First-principles data

Zn2In2GaGe (P-1, no. 2), ordering with P-1 symmetry, 67% of pairs unlike by PET-OMAD-S (machine-learned potential) (remark: doubtful) => energy relative to the P1 order 1.930 meV/atom